{"formula": "Mg2Hg4TeSSe4", "sg": "C2/m, monoclinic", "xc": "GGA-PBEsol", "wavenumber of the lowest-lying optical phonon at the Brillouin zone centre (negative if imaginary) [cm⁻¹]": -88.77}
{"formula": "CoAsO4", "sg": "I4_1md, tetragonal", "xc": "r2SCAN+U", "bulk modulus B0 [GPa]": 246}
{"formula": "Li-Sc-Pt compound LiSc3Pt4", "sg": "Im-3m, cubic", "case": "(321)-oriented surface", "xc": "r2SCAN+rVV10", "E_surf [J m-2]": 1.61}
{"formula": "Au2Ag8InSb", "sg": "C2/m", "case": "at 5 GPa", "xc": "PET-MAD-S 1.6 (machine-learned potential)", "remark": "without LO-TO splitting", "highest Γ-point phonon frequency [cm⁻¹]": 170}
{"formula": "BaCr10S16", "sg": "P-1", "xc": "r²SCAN", "elastic stiffness constant C44 [GPa]": 36.0, "elastic stiffness constant C55 [GPa]": 37.2, "elastic stiffness constant C66 [GPa]": 42.5, "elastic stiffness constant C14 [GPa]": -6.4, "elastic stiffness constant C15 [GPa]": 0.0, "elastic stiffness constant C16 [GPa]": 0.0}
{"formula": "Ir-Cu-Al compound Ir3CuAl6", "sg": "P3m1, trigonal", "case": "biaxially strained by +2% in the (0001) plane", "xc": "MACE-MPA-0 (machine-learned potential)", "volume [Å³ per atom]": 16.1}
{"formula": "Sc6Bi3Sb2Te", "sg": "C2/m, monoclinic", "xc": "r2SCAN+rVV10", "real permittivity ε′ at 633 nm": 9.5, "optical dielectric constant (imaginary part, 633 nm)": 14}
{"formula": "orthorhombic SiP", "case": "at 300 kelvin", "xc": "r2SCAN+rVV10", "κL [W/mK]": 42, "isotopically pure lattice thermal conductivity [W/mK]": 43, "κL at 100 nm grain size [W/mK]": 14, "thermal diffusivity due to phonons [mm²/s]": 26, "CV [MJ/(m³ K)]": 1.60, "heat-capacity-weighted phonon–phonon linewidth in per cent of frequency": 0.36}
{"formula": "PdAsO4·H2O", "sg": "C2/c, monoclinic", "xc": "r2SCAN shifted to the HSE06 gap", "E_onset (direct absorption, α = 1/μm) [eV]": 2.89, "theoretical absorption onset relative to the band gap [eV]": 0.04, "E_onset (direct absorption, α = 10/μm) [eV]": 2.93, "α at 589 nm (direct transitions only) [per μm]": 0.00, "photovoltaic efficiency limit of a 0.5 μm film from direct optical transitions [%]": 6.0}
{"formula": "4H-SiC", "case": "O_C-Sc_Si", "xc": "HSE", "complex binding energy (energy released on pairing) for p-type limit, EF = Ev [eV]": 2.04, "complex binding energy (energy released on pairing) for EF = Ev + Eg/2 [eV]": 2.51, "complex binding energy (energy released on pairing) for n-type limit, EF = Ec [eV]": 1.84, "complex binding energy (energy released on pairing) for neutral pair from neutral constituents [eV]": 4.00}
{"formula": "cesium barium magnesium hydride (Cs3BaMg2H9)", "sg": "P-3m1, trigonal", "xc": "r²SCAN", "theoretical minimum vertical gap between the valence and conduction bands [eV]": 3.01}
{"formula": "α-cristobalite GeO2", "sg": "P4_12_12, tetragonal", "case": "As_Ge defect", "xc": "the study of a defect in HSE06 (with r2SCAN's lattice and size correction)", "defect acceptor charge transition level (CTL) relative to EV from the HSE06 hybrid functional [eV]": 4.13, "HSE06 trap depth of the deepest defect level, relative to the nearest band edge [eV]": 1.40, "ionisation energy of the As donor (E_CBM − ED) from HSE06 [eV]": 1.40}
{"formula": "Mg-Ag-In compound Mg5Ag4In4", "sg": "I4/m, tetragonal", "xc": "r²SCAN", "400–700 nm absorption cross section per volume of a sphere in water in the small-particle limit [μm²/μm³]": 7.6, "700–1350 nm absorption cross section per volume of a sphere in water in the small-particle limit [μm²/μm³]": 2.1}
{"formula": "thallium tin bromide (TlSn2Br5)", "sg": "I4/mcm, tetragonal", "case": "positive charge carriers (holes)", "xc": "HSE06+SOC", "Seebeck coefficient α for a doping density of 1e+18/cm³ at 300 K [μV/K]": 667, "Seebeck coefficient α for a doping density of 1e+19/cm³ at 300 K [μV/K]": 469, "Seebeck coefficient α for a doping density of 1e+20/cm³ at 300 K [μV/K]": 271, "Seebeck coefficient α for a doping density of 1e+21/cm³ at 300 K [μV/K]": 86}
{"formula": "Al5C3N", "sg": "P6_3mc, hexagonal", "xc": "r²SCAN", "wavenumber of the lowest-lying optical phonon at the Brillouin zone centre (negative if imaginary) [cm⁻¹]": 84.45, "average high-frequency dielectric constant": 6.477, "direction-averaged n(0)": 2.545}
{"formula": "C2H6N8O5", "sg": "P-1, triclinic", "xc": "r2SCAN+SOC", "valence-band spin splitting [meV]": 0.00, "valence-band spin-splitting strength αv [eV Å]": 0.00, "spin splitting ΔCB [meV]": 0.00, "spin-splitting coefficient αCB [eV Å]": 0.00}
{"formula": "Sc5ZrCu4", "sg": "P4mm", "xc": "r²SCAN", "bulk modulus B0 [GPa]": 87}
{"formula": "V-Ni-Pd compound VNi2Pd", "sg": "I4/mmm, tetragonal", "xc": "r²SCAN", "V 3d contribution to N(EF) in states per eV per V atom": 1.26, "Ni 3d contribution to N(EF) in states per eV per Ni atom": 0.46, "Pd 4d contribution to N(EF) in states per eV per Pd atom": 0.25}
{"formula": "Ga5N3As2", "sg": "R3m, rhombohedral", "case": "at 5 GPa", "xc": "MACE-MPA-0 (machine-learned potential)", "remark": "doubtful: it relaxed to a cell whose proportions differ from the given one's by over 8%", "volume [Å³ per atom]": 14.9}
{"formula": "Ti2GaN(10-11)/Cu2CdSiTe4(001) interface", "xc": "r2SCAN+rVV10", "remark": "this method failed a lab check: work of separation", "work of interfacial separation [J m-2]": 1.14}
{"formula": "titanium silicide (Ti3Si)", "sg": "I4/mmm, tetragonal", "xc": "r²SCAN", "Vzz at the Si nucleus [×10²¹ V/m²]": 0.48, "ηQ(Si)": 0.00}
{"formula": "Y-Au-Pb compound YAuPb", "sg": "F-43m, cubic", "xc": "r²SCAN", "bulk modulus B0 [GPa]": 80}
{"formula": "Sc2HfCo3", "sg": "P4/mmm", "xc": "r2SCAN+SOC", "spin magnetization μ₀M [T]": 0.16}
{"formula": "Pd5Zn", "sg": "R32", "xc": "r²SCAN", "unscreened plasma energy of the conduction electrons [eV]": 4.35, "minimum unscreened ħω_p over polarizations [eV]": 3.90, "LSPR quality factor −ε′/ε″ (λ = 633 nm)": 0.41, "solar absorptance αs (opaque) [%]": 34, "visible light transmission (VLT) through a 10 nm film [%]": 24, "width of the energy range where the principal components of Re ε differ in sign [eV]": 0.00}